Calculated properties

Ga5AlP6 (Cm) | PET-OMAD-S+D3(BJ) (machine-learned potential) | cell volume (Z = 2) 470.8 Å³
monoclinic CsPd2Sb2 (C2/m) | r2SCAN+rVV10 | unit cell volume 296.8 Å³ | number of formula units Z 2
GaAl5As6 (Pmm2) | GGA-PBE | volume of the conventional unit cell (Z = 1) 283.0 Å³ | volume per atom 23.58 Å³
tetragonal Na2MgSnS4 (I-42m) | r²SCAN | conventional cell volume (16 atoms) 415.2 Å³
cubic ScZr3C (Pm-3m) | GGA-PBEsol | cell volume V (5 atoms) 96.39 Å³
Nb2Zr2B3 (C2/m) | HSE | cell volume 206.7 Å³ | number of formula units Z 2 | volume per atom 14.77 Å³
wurtzite cadmium(II) selenide | GGA-PBE | volume of the unit cell 118.5 Å³ | number of formula units Z 2
monoclinic Ag2CdSnS4 (Pc) | r²SCAN | unit cell volume (Z = 2) 394.4 Å³
delta-hafnium(III) nitride | GGA-PBEsol | unit-cell volume 90.93 Å³ | number of atoms in the cell 8
Cd3Hg3S2Te4 (P3m1) | SCAN+rVV10 | unit-cell volume (Z = 1) 372.7 Å³
monoclinic Co2PdNi (P2_1/m) | MACE-MPA-0 (machine-learned potential) | volume of the unit cell 97.96 Å³ | number of atoms in the cell 8 | volume per atom 12.25 Å³
orthorhombic HgCd4SSe4 (Imm2) | PET-OMAD-S (machine-learned potential) | unit cell volume 551.0 Å³ | number of formula units Z 2
tetragonal AgCdIn2 (P4/mmm) | r²SCAN | cell volume V 88.36 Å³ | number of formula units Z 1
rhombohedral Ni2HfTiO6 (R3) | GGA-PBE | cell volume (hexagonal axes, 30 atoms) 325.0 Å³ | volume per atom 10.83 Å³
rhombohedral Pt3CuSi6 (R-3m) | GGA-PBEsol | unit cell volume (hexagonal axes) 468.3 Å³ | number of atoms in the cell 30 | volume per atom 15.61 Å³
cubic Mn2Fe3Ge (P4_332) | r²SCAN | volume of the unit cell 325.4 Å³ | number of formula units Z 4
HfSi5N8 (I-4) | GFN1-xTB (tight binding) | unit-cell volume (28 atoms) 308.9 Å³
trigonal Ta3NbMo2C6 (P3m1) | TPSS | unit cell volume 131.7 Å³ | number of formula units Z 1
hexagonal MgCu6Zn6 (P6/mmm) | r²SCAN | unit cell volume 176.1 Å³ | number of atoms in the cell 13
ScInNb2S8 (P2) | GGA-PBEsol | cell volume V 247.1 Å³ | number of formula units Z 1
orthorhombic IrAgGe2 (Pmn2_1) | MACE-MPA-0 (machine-learned potential) | volume of the conventional unit cell 137.0 Å³ | number of atoms in the cell 8
tetragonal Zr3TiO8 (P4/mmm) | rigid-ion Morse (force field) | unit cell volume 129.5 Å³ | number of formula units Z 1 | volume per atom 10.79 Å³
tetragonal Na2Au2In (P4/mbm) | r²SCAN | unit cell volume (Z = 2) 228.7 Å³
hexagonal KNaReH9 (P-62m) | r2SCAN+rVV10 | volume of the unit cell (Z = 3) 361.8 Å³